Zr3Sn2C2 in R-3m by DFT-r2SCAN -> net moment 0.00 μB/formula unit
HfZr<sub>2</sub>N<sub>4</sub> in Imma, No. 74 by DFT-r2SCAN -> net moment 0.00 μB/formula unit